Calculated properties

1. SmCuS2 [P21/c], (102) surface, ending in Cu over Sm, from the bulk band edges: hybrid DFT (HSE06) (remark: 4f levels left out) surface electron affinity 3.11 eV
2. gugiaite (BeCa2O7Si2), (101) face, top layer O, then Ca, 2 O, Si and BeO, from the bulk band edges: hybrid DFT (HSE06) surface electron affinity 0.76 eV